Computed values

PBEsol+D3(BJ) gives ZnMg₃O₄ (space group No. 221) (-3% biaxial strain in the (001) plane) a volume of 8.9 Å³ per atom. GGA-PBEsol gives BeTe (space group No. 216) a volume of 22.1 Å³ per atom.